DFT results

CdAl2Te4 (space group I-42m, #121); HSEsol; total magnetic moment per formula unit 0.00 μB